DFT results

HSE06 run on Ge3O4 (P42/mbc) finished: calculated Eg^dir = 3.21 eV, calculated band gap including spin-orbit coupling = 3.18 eV